Computed values

perovskite KMgF3 was studied in vdW-DF-cx, where its lowest zone-centre optic mode frequency (negative when imaginary) equals 150.5 cm^-1.
Within PET-OMat-S (machine-learned potential), tetragonal VSi3 (space group I4/mmm, #139) is found to have a lowest zone-centre optic mode frequency (negative when imaginary) of 71.37 cm^-1.